Calculated properties

Calculations on the X1 oxyorthosilicate-type La2SiO5(−101)/Rh(001) interface with r2SCAN+rVV10 with HSE06 band edges yield an electron injection barrier of 3.07 eV. Calculations on n-type conduction in PtSe4 (No. 14) with r2SCAN with spin–orbit coupling (remark: The undoped crystal's own electrons and holes change the coefficient by 10 μV/K or more up to 10²¹ per cm³ at 300 K, up to 10²¹ at 600 K and up to 10²¹ at 900 K, and the second set's often at heavier doping and lower temperature too. Those values hang on the overlap, and on giving electrons and holes the same relaxation time. r2SCAN can close a real gap. HSE06 gives these bands no gap) yield a maximum power factor per unit relaxation time (PF/τ) at 300 K of 2.7 ×10¹⁰ W/(m K² s), a maximum power factor per unit relaxation time (PF/τ) at 600 K of 5.6 ×10¹⁰ W/(m K² s) and a maximum power factor per unit relaxation time (PF/τ) at 900 K of 6.1 ×10¹⁰ W/(m K² s). With DFT (r2SCAN), we obtain for PtAuZn (No. 38) a reflectance at 450 nm of 51 %, a reflectance at 550 nm of 56 %, a reflectance at 633 nm of 61 % and a reflectance at 650 nm of 62 %. With r2SCAN+rVV10, we obtain for BaBSe3 (No. 14) a K/μ of 2.38, a compressional wave velocity of 3.10 km s⁻¹, a S-wave velocity VS of 1.61 km s⁻¹, an average sound velocity of 1.80 km s⁻¹, a ΘD of 179 K and a minimal lattice thermal conductivity (k_min) of 0.39 W/(m·K). Calculations on Hg3PaS2Cl6 (No. 12) with r2SCAN+rVV10 yield a ρλ along the worst axis of 405 ×10⁻¹⁶ Ω m² and a degree of transport spin polarisation of -11 %. Calculations on Mg2CdZnSe4 (I-42m) with DFT (PBEsol) yield a heat of formation of -0.91 eV atom⁻¹. With DFT (PBEsol), we obtain for Ga4Al4AsPSb6 (No. 8) a computed E_gap of 0.00 eV. Calculations on MgMn3Cl8 (No. 166) with r2SCAN+U+rVV10 yield a ΔE_hull of 1 meV atom⁻¹ and a crystal density of 2.88 g cm⁻³. With SOGGA11, we obtain for CeYAg4In2 (No. 123) (remark: doubtful) a net spin moment of 0.07 μB/atom. With r2SCAN+rVV10, we obtain for Ni2GeTe3 (No. 4) a crystal density of 7.96 g cm⁻³, an energy relative to competing phases of 82 meV atom⁻¹, an E_coh of 3.72 eV atom⁻¹ and a Fermi-level density of states of 0.51 per eV per atom. Calculations on half-Heusler TiCoSb (-2% [110] uniaxial strain) with DFT (r2SCAN) yield an E_strained − E_unstrained of 4.385 meV atom⁻¹ and a uniaxial stress σ (positive in tension) of -4.204 GPa. With r2SCAN+rVV10, we obtain for Y6BiSb2Te3 (C2/m) a width of the photon-energy range with hyperbolic dispersion of 0.00 eV and a mean interband ε″ (800–2500 nm) of 2.0. With SevenNet-l3i5 (machine-learned potential), we obtain for Nb5TaGe4 (No. 83) a heat of formation of -0.46 eV atom⁻¹. Calculations on the (001) surface of Cs2PSe5 (No. 2) (terminated by Se over Cs, from the bulk band edges) with hybrid DFT (HSE06) yield a surface ionization potential (IP) of 5.41 eV. With r2SCAN with HSE06 band edges, we obtain for MoN on GaP(110) (remark: this method failed a lab check: a barrier's change between two contacts on one III–V crystal; this method failed a lab check: a barrier's change between two nitrides or other such compounds on Si or Ge) an electron injection barrier of 1.15 eV and a hole injection barrier of 1.09 eV. With DFT (r2SCAN), we obtain for La2CuIn7 (No. 99) an electronic density of states at the Fermi level N(EF) of 0.30 per eV per atom. With r2SCAN+rVV10, we obtain for the Pt(111)/AlSb(111)A interface, fit 4 a shortest nearest-neighbour distance across the interface of 2.46 Å and an interfacial dipole energy of 1.35 eV. With r2SCAN+U+rVV10, we obtain for CaFe2Cl6 (No. 12) a Vzz at the Ca nucleus of 1.17 ×10²¹ V/m², an electric field gradient asymmetry η at the calcium nucleus of 0.18, an abs(CQ) for Ca of 1.15 MHz, a highest Ca NQR frequency of 0.247 MHz, a Vzz at the Fe nucleus of 20.3 ×10²¹ V/m² and an electric field gradient asymmetry η at the iron nucleus of 0.09. Calculations on Lu substituting for Y in La2YAlO6 (No. 148) (1 out of 4) with DFT (PBEsol) yield a ΔE_sub of -0.10 eV. Calculations on melt-quenched amorphous Si-Al-O-N (cation ratio Si:Al = 73:27, N/(N+O) = 0.19) with a learned potential yield a density (d) of 2.535 g cm⁻³, a number density of atoms of 75.880 atoms/nm³ and an average cation coordination number of 4.043. Calculations on Y12Co6Sb (No. 204) with DFT (r2SCAN) yield a Vzz at the Sb nucleus of 0.00 ×10²¹ V/m². Calculations on CuFeAsO6 (C2/c) with r2SCAN+U yield a G of 63.2 GPa, a Young's modulus of 165 GPa, a Poisson ratio of 0.30, a crystal density of 5.47 g cm⁻³, a hydrostatic bulk modulus of 118 GPa and a universal anisotropy factor AU of 2.3. Calculations on La8CoRhIr2 (No. 10) with DFT (r2SCAN) yield a plasma energy of 2.46 eV, a √⟨v_F²⟩ of 3.24 ×10⁵ m/s, a ρλ of 27.8 ×10⁻¹⁶ Ω m², a smallest principal plasma frequency of 2.27 eV, a maximum Drude plasma frequency of 2.62 eV and a resistivity–mean free path product along the best axis of 25.8 ×10⁻¹⁶ Ω m². With DFT (r2SCAN), we obtain for WTc (No. 131) a bulk modulus B0 of 315 GPa.